OFR2 gives rhombohedral AsBa2GaPd6 (R-3m, rhombohedral) (ε_[0001] = -0.5%, uniaxial) a calculated band-gap energy of 0.00 eV. In experiments on Bi2Fe4O9 (Pbam), the band gap is 2.1 eV (approximate value). HSE06 hybrid DFT predicts that mullite-type Bi2Fe4O9 has a calculated band-gap energy of 3.59 eV.